At the hybrid DFT (HSE06) level, MgKBr3 (R-3) shows a position of the strongest Raman peak (HSE06) of 148 cm^-1, a HSE06-calculated scattering efficiency S of the strongest Raman band above 50 cm⁻¹ of 20.8 10⁻⁹ per cm and steradian, a sum of HSE06 scattering efficiencies of all Raman peaks above 50 cm⁻¹ excluding longitudinal optical phonons of 41.6 10⁻⁹ per cm and steradian, an area of the most intense Raman band as a percentage of the total spectral area (HSE06) of 50 % and a highest Γ-point phonon frequency without LO–TO splitting (HSE06) of 262 cm^-1.